{"compound": "beryllium-doped CuGaS2 with a dopant concentration of 10^20.25 cm⁻³, grown at 950 °C with anion and copper shares of 1 and 1 respectively", "method": "r2SCAN", "log₁₀(solubility/cm⁻³)": 21.06, "chemical-potential supersaturation [eV]": -0.258}